Simulation summary

According to r2SCAN meta-GGA, Cu₆ZnGe (P-6m2) has an energy above hull of 10 meV/atom, a cohesive energy of 3.62 eV/atom, a states at Fermi level of 0.29 per eV per atom, an unenhanced Sommerfeld coefficient of 5.52 mJ/(mol K²) and a density of 8.91 g/cm³.
According to PBEsol+DMFT, a nanosheet of MoVSeTe₃ (C2/m) (2 monolayers) has an electronic heat capacity coefficient γ of 14.568 mJ/(mol K²).
According to PET-OMAD-S (machine-learned potential), CaSnSe₂ (R-3m) has a lowest optical phonon at the zone centre (negative if imaginary) of 66.90 cm⁻¹, a mean linear thermal expansion coefficient at 300 K of 17.72 10⁻⁶/K, a thermal expansion coefficient across the c axis at 300 K of 18.10 10⁻⁶/K, a thermal expansion coefficient along the c axis at 300 K of 16.95 10⁻⁶/K, a mean Grüneisen parameter at 300 K of 1.776 and a heat capacity at constant pressure at 300 K of 99.64 J/(mol K).
According to PBEsol+DMFT at 600 K with a fixed double counting, CoAl₂ (Fm-3m) has a magnetic ions' share of the states at the poorer edge of the gap by DMFT, taken as 0 if there is no gap or a wide band sets it of 0.00 % and an electronic heat capacity coefficient by DMFT of 5.4 mJ/(mol K²).
According to r2SCAN meta-GGA, Ag₃GeCl₂F₆ (C2/m) has an energy above hull of 0.0 meV/atom, a cohesive energy of 3.38 eV/atom, a states at Fermi level of 0.30 per eV per atom, an unenhanced Sommerfeld coefficient of 8.5 mJ/(mol K²) and a density of 5.05 g/cm³.
At the r2SCAN+rVV10 level, Sr₂LaAl₂Sb₄ (C2/m) shows an energy above hull of 99 meV/atom, a cohesive energy of 3.83 eV/atom, a states at Fermi level of 0.40 per eV per atom, an unenhanced Sommerfeld coefficient of 8.46 mJ/(mol K²), a density of 5.10 g/cm³ and a formation energy with spin-orbit coupling of -0.852 eV/atom.
In experiments on V2O4 (P21/c), the standard entropy is 101.7 J/(mol K) (298 K). According to r2SCAN+U, VO₂ (P-1) has a vibrational entropy (50 K) of 1.8 J/(mol K), a vibrational entropy (100 K) of 9.3 J/(mol K), a vibrational entropy (200 K) of 29.4 J/(mol K), a vibrational entropy (298 K) of 48.6 J/(mol K), a vibrational entropy (600 K) of 92.1 J/(mol K) and a vibrational entropy (1000 K) of 128.1 J/(mol K).
In the lab, LaNi3Cu2 (P6/mmm) shows a Sommerfeld coefficient of 16.14 mJ/(mol K²) (Haucke compound, polycrystal, low-temperature calorimetry). According to r2SCAN meta-GGA, LaNi₃Cu₂ (P6/mmm) has an energy above hull of 1 meV/atom, a cohesive energy of 4.50 eV/atom, a states at Fermi level of 0.56 per eV per atom, an unenhanced Sommerfeld coefficient of 7.98 mJ/(mol K²) and a density of 8.47 g/cm³.
According to r2SCAN meta-GGA, Zr₄C₂AsS (P-6m2) has an energy above hull of 24 meV/atom, a cohesive energy of 6.82 eV/atom, a states at Fermi level of 0.37 per eV per atom, an unenhanced Sommerfeld coefficient of 6.96 mJ/(mol K²) and a density of 6.44 g/cm³.
According to r2SCAN meta-GGA, ScPd₃In₂ (P4/mmm) has an energy above hull of 64 meV/atom, a cohesive energy of 4.24 eV/atom, a states at Fermi level of 0.42 per eV per atom, an unenhanced Sommerfeld coefficient of 6.00 mJ/(mol K²) and a density of 9.34 g/cm³.
According to PBEsol+DMFT, VPt (Pm-3m) has an electronic heat capacity coefficient γ of 31.24 mJ/(mol K²).
According to PBEsol+DMFT, Hf₆Nb₂VIn₃ (Cmmm) has an electronic heat capacity coefficient γ of 42.82 mJ/(mol K²).
According to PBEsol+DMFT, beta′-TiCu₄ has an electronic heat capacity coefficient γ of 7.060 mJ/(mol K²).
At the r2SCAN+rVV10 level, amorphous Se₀.₄₇Sb₀.₃₁Ge₀.₂₂ (remark: a learned potential made the glass) shows a vibrational entropy at 300 K of 5.15 k_B per atom and a zero-point energy of 24.0 meV/atom.
According to r2SCAN meta-GGA, PuReB₂ (Pnma) has an energy above hull of 31 meV/atom, a cohesive energy of 6.23 eV/atom, a states at Fermi level of 0.75 per eV per atom, an unenhanced Sommerfeld coefficient of 7.08 mJ/(mol K²), a density of 14.76 g/cm³ and a formation energy with spin-orbit coupling of -0.471 eV/atom.
According to r2SCAN meta-GGA, BaPt₂O₆ (P-31m) has an energy above hull of 45 meV/atom, a cohesive energy of 4.53 eV/atom, a states at Fermi level of 0.08 per eV per atom, an unenhanced Sommerfeld coefficient of 1.62 mJ/(mol K²), a density of 7.50 g/cm³ and a formation energy with spin-orbit coupling of -1.182 eV/atom.